Nb5Ge3C [P63/mcm] by r2SCAN -> second-order elastic constant C11 373 GPa, second-order elastic constant C12 130 GPa, second-order elastic constant C13 109 GPa, second-order elastic constant C33 315 GPa, second-order elastic constant C44 103 GPa